| crystal | symmetry | functional | remark | result |
|---|---|---|---|---|
| ilmenite-type TlSbO3 | R-3 | r²SCAN+rVV10 | - | calculated density 7.21 g/cm3; energy relative to competing phases -82 meV per atom; atomisation energy per atom 4.17 eV atom⁻¹ |
| TaInO2 | R-3 | r²SCAN | - | calculated density 7.92 g/cm3; energy relative to competing phases 381 meV per atom; atomisation energy per atom 5.80 eV atom⁻¹; electronic DOS g(EF) 0.11 per eV per atom |
| K2Cs | Fd-3m | r²SCAN+rVV10 | - | calculated density 1.30 g/cm3; energy relative to competing phases 5 meV per atom; atomisation energy per atom 0.88 eV atom⁻¹; electronic DOS g(EF) 0.79 per eV per atom |
| MnCo8S8 | Fm-3m | r²SCAN | - | calculated density 5.18 g/cm3 |
| amorphous Ti20.5Nb11O68.5 | - | r²SCAN+rVV10 | a learned potential made the glass | mass density (ρ) 4.165 g/cm3; elastic modulus 99.487 GPa; avg. CN of cations 5.640; average bond distance 1.950 angstrom; energy of formation ΔEf -3.114 eV atom⁻¹ |
| amorphous Ni78Zr22 | - | r²SCAN | a learned potential made the glass | mass density (ρ) 8.485 g/cm3; energy of formation ΔEf -0.247 eV atom⁻¹ |
| Ni7LuO12 | Im-3 | r²SCAN+U | - | calculated density 7.00 g/cm3 |
| Ga2Ge7 | P31m | r²SCAN | - | calculated density 5.19 g/cm3; energy relative to competing phases 66 meV per atom; atomisation energy per atom 3.58 eV atom⁻¹; electronic DOS g(EF) 0.37 per eV per atom |
| Cu2Sn2O5 | P1 | r²SCAN+rVV10 | - | calculated density 7.06 g/cm3; energy relative to competing phases 63 meV per atom; atomisation energy per atom 4.69 eV atom⁻¹; electronic DOS g(EF) 0.07 per eV per atom |
| amorphous Si37Y34Hf29 oxide | - | r²SCAN+rVV10 | a learned potential made the glass | mass density (ρ) 5.36 g/cm3 |
| Ga2AgHf3 | P4/mmm | r²SCAN | - | calculated density 11.79 g/cm3; mean nearest-neighbour distance 2.916 angstrom; length of lattice vector a 3.009 angstrom; lattice parameter c 12.18 angstrom; mean radius of the first coordination shell around the hafnium site 3.085 angstrom |
| Re3MoC2 | P-6m2 | r²SCAN | - | calculated density 16.08 g/cm3; energy relative to competing phases 4 meV per atom; atomisation energy per atom 7.34 eV atom⁻¹; electronic DOS g(EF) 0.28 per eV per atom |
| manganese gallate | P-3m1 | rVV10 | not the ground state | calculated density 5.125 g/cm3; mean nearest-neighbour distance 1.927 angstrom; length of lattice vector a 3.219 angstrom; lattice parameter c 9.329 angstrom; average nearest-neighbor distance at the 6-coordinate Mn site 2.156 angstrom |
| Zn4Mg3CdSe8 | P3m1 | HSE | - | calculated density 4.469 g/cm3; mean nearest-neighbour distance 2.509 angstrom; length of lattice vector a 4.129 angstrom; lattice parameter c 27.14 angstrom; average nearest-neighbor distance at the 4-coordinate Mg site 2.556 angstrom |
| Ge3Se4 | R-3m | r²SCAN+D3 | - | calculated density 5.75 g/cm3; energy relative to competing phases 69 meV per atom; electronic DOS g(EF) 0.35 per eV per atom |
| CrB-type PtTh | - | GGA-PBEsol | - | calculated density 14.85 g/cm3; energy relative to competing phases -105 meV per atom; electronic DOS g(EF) 0.66 per eV per atom |
| BaLa2O4 | Pnma | r²SCAN | - | calculated density 6.33 g/cm3; energy relative to competing phases -13 meV per atom; atomisation energy per atom 6.46 eV atom⁻¹ |
| BeAl2Ge2As4 | P-421m | r²SCAN+rVV10 | - | calculated density 4.38 g/cm3; energy relative to competing phases 27 meV per atom; atomisation energy per atom 3.88 eV atom⁻¹ |
| amorphous Hf18.8Y17.4O63.8 | - | r²SCAN+rVV10 | a learned potential made the glass | mass density (ρ) 7.50 g/cm3 |
| amorphous Si23.8Na11.9Mg5.3O58.9 | - | r²SCAN+rVV10 | a learned potential made the glass | mass density (ρ) 2.379 g/cm3; elastic modulus 55.5 GPa; avg. CN of cations 4.38; average bond distance 1.956 angstrom; energy of formation ΔEf -2.83 eV atom⁻¹ |
| amorphous antimony-tellurium-sulfur (7 at.% Sb, 43 at.% Te and 50 at.% S) | - | r²SCAN+rVV10 | a learned potential made the glass | mass density (ρ) 4.34 g/cm3 |
| amorphous Ti22.6Hf6.5Y5.1O65.8 | - | r²SCAN+rVV10 | a learned potential made the glass | mass density (ρ) 5.34 g/cm3 |
| MnNi2SeS2 | P63/mmc | r²SCAN | - | calculated density 5.55 g/cm3; energy relative to competing phases 35 meV per atom; atomisation energy per atom 4.11 eV atom⁻¹ |
| Bi2ScSbSe2Te4 | Pm | r²SCAN+D3(BJ) | - | calculated density 6.598 g/cm3; mean nearest-neighbour distance 2.856 angstrom; length of lattice vector a 7.408 angstrom; b-axis length 4.182 angstrom; lattice parameter c 10.49 angstrom; interaxial angle β in the conventional cell 104.1 degrees |